Calculated properties

With r2SCAN, we obtain for LiPtH3 (No. 221) a unit cell volume (Z = 1) of 43.25 Å³ and a volume per atom of 8.650 Å³. Calculations on cubic Laves phase ScIr2 with r2SCAN yield a unit cell volume (Z = 8) of 399.6 Å³. With SevenNet-0 (machine-learned potential), we obtain for Sr2OSe (P4/nmm) a unit cell volume (8 atoms) of 203.7 Å³ and a volume per atom of 25.46 Å³. With HISS, we obtain for La2Al2O2Se3S (Pmc21) a unit cell volume (20 atoms) of 387.8 Å³ and a volume per atom of 19.39 Å³. Calculations on Cu2(OH)F3 (Pc) with r2SCANh yield a unit cell volume of 141.7 Å³ and a number of formula units Z of 2. With r2SCAN, we obtain for KCo2In9 (P6/mmm) a unit cell volume (12 atoms) of 280.9 Å³ and a volume per atom of 23.41 Å³. Calculations on BaPbZr2O6 (Pmm2) with LAK yield a unit cell volume (10 atoms) of 151.8 Å³. Calculations on ZrAuAl (P63/mmc) with r2SCAN yield a unit cell volume (6 atoms) of 110.5 Å³. Calculations on Cu2ThTi2O7 (No. 63) with HSE06 yield a unit cell volume of 598.6 Å³ and a number of formula units Z of 4. With r2SCAN, we obtain for Li3Cu2P2 (No. 166) a unit cell volume (hexagonal axes, Z = 3) of 301.6 Å³. With HSE06, we obtain for M-LiTa3O8 a unit cell volume (Z = 4) of 551.5 Å³. With r2SCAN, we obtain for Ag2Cu7 (C2/m) a unit cell volume (18 atoms) of 230.5 Å³. Calculations on titanium sesquisulfide (No. 148) with GFN1-xTB (tight binding) (remark: doubtful: it relaxed to a cell whose proportions differ from the given one's by over 8%) yield a unit cell volume (hexagonal axes, 30 atoms) of 533.7 Å³ and a volume per atom of 17.79 Å³. With r2SCAN, we obtain for TiTa3C4 (No. 221) a unit cell volume of 87.04 Å³, a number of atoms in the cell of 8 and a volume per atom of 10.88 Å³. With r2SCAN, we obtain for ErTlS2 (No. 166) a unit cell volume (hexagonal axes, 12 atoms) of 308.6 Å³. Calculations on TbScCl6 (R-3) with r2SCAN+rVV10 yield a unit cell volume (hexagonal axes) of 614.2 Å³ and a number of atoms in the cell of 24. With rev-vdW-DF2, we obtain for LaRhTe (No. 216) a unit cell volume (Z = 4) of 312.8 Å³. Calculations on CdPb3Te4 (No. 25) with PBE0 yield a unit cell volume (8 atoms) of 270.4 Å³. With r2SCAN, we obtain for RuCo2NiGe2 (P3m1) (remark: doubtful) a unit cell volume of 72.82 Å³, a number of formula units Z of 1 and a volume per atom of 12.14 Å³. With r2SCAN, we obtain for NbPt3 (No. 221) a unit cell volume (4 atoms) of 62.80 Å³ and a volume per atom of 15.70 Å³. With r2SCAN+SOC, we obtain for YGa2 (No. 141) a unit cell volume (Z = 4) of 250.2 Å³. Calculations on cubic perovskite potassium bismuthate with PBEsol yield a unit cell volume (Z = 1) of 75.06 Å³. Calculations on MnIrGe (No. 194) with r2SCAN yield a unit cell volume (Z = 2) of 88.02 Å³. With rVV10, we obtain for LiEuPSe4 (No. 40) a unit cell volume of 720.4 Å³ and a number of atoms in the cell of 28. Calculations on Cd3HgTe4 (Pm-3m) with r2SCAN+D3(BJ) yield a unit cell volume (8 atoms) of 221.4 Å³. Calculations on Fe2GeO5 (No. 58) with HSE06 yield a unit cell volume of 408.6 Å³, a number of atoms in the cell of 32 and a volume per atom of 12.77 Å³. Calculations on LiSc3Ru2 (No. 123) with r2SCAN yield a unit cell volume (6 atoms) of 112.6 Å³ and a volume per atom of 18.77 Å³. With r2SCAN, we obtain for Ba24Sr11InO36 (Pm) a unit cell volume (72 atoms) of 1436 Å³ and a volume per atom of 19.94 Å³. With BEEF-vdW, we obtain for InGaAl3Sb5 (Imm2) a unit cell volume of 636.4 Å³ and a number of formula units Z of 2. With r2SCAN, we obtain for Ba3Pb5 (Cmcm) a unit cell volume (Z = 4) of 1196 Å³. Calculations on CdSn2Se3 (Immm) with SOGGA yield a unit cell volume of 296.1 Å³, a number of atoms in the cell of 12 and a volume per atom of 24.67 Å³. With r2SCAN, we obtain for BaPtGa4 (No. 63) a unit cell volume of 509.0 Å³ and a number of atoms in the cell of 24.